Im-3m Ta(110) on P63/mmc YCuO2(10-10) by r2SCAN+rVV10 → shortest distance across 2.06 Å, interface dipole 1.94 eV